compound & space group & functional & remark & result \\
\hline
In$_{2}$AlAs$_{3}$ & I-4m2, #119 & r²SCAN+rVV10 & - & magnetic moment 0.00 μB/formula unit \\
Ba$_{2}$IrNiO$_{6}$ & Fm-3m, #225 & DFT-HSE06 & other calculations of this phase find no net moment & total magnetic moment per formula unit 5.0 Bohr magnetons \\
Ni2Rh3Ir & P4/mmm & DFT-r2SCAN & - & magnetic moment 0.00 μB/formula unit \\
Bi$_{4}$Ta$_{6}$Nb$_{12}$O$_{13}$ & P4/mmm, #123 & DFT-r2SCAN & the magnetic order is undecided & total magnetic moment 0.98 μB per formula unit \\
Co2Ag2Cu & I4mm & DFT-PBEsol & another spin order may be lower & magnetic moment 3.19 μB per formula unit \\
CoVAsO6 & Cc & DFT-HSE06 & another spin order may be lower & net magnetic moment 3.00 μB/formula unit \\
NaBiCu$_{2}$F$_{8}$ & I422, #97 & r²SCAN+U & - & total spin moment 0.00 μB per formula unit \\
BaMg$_{2}$Ge$_{2}$ & I4/mmm, #139 & DFT-r2SCAN & - & net magnetic moment 0.00 μB per formula unit \\